Calculated properties

Boltzmann equation in r²SCAN predicts that CaTaNbO4 [Pma2] (temperature: 300) has a directionally averaged lattice thermal conductivity κL at 300 K from the r2SCAN phonon BTE of 24.03 W m⁻¹ K⁻¹, a r2SCAN phonon thermal conductivity κph in the direction of poorest heat conduction at 300 K of 7.56 W m⁻¹ K⁻¹, a maximum-to-minimum directional phonon thermal conductivity ratio at 300 K from the r²SCAN functional of 4.4, a mean relative phonon linewidth at 300 K (r2SCAN) of 0.5 % and a proportion of κL due to wave-like phonon tunnelling at 300 K (Boltzmann equation, r2SCAN) of 1.44 %.